DFT results

1. C12H10Cl2HgN2O4 (space group P-1), at 1 GPa: HSE06+D3 maximum first-shell bond length around nitrogen 1.333 Å, change in cell volume -6.744 %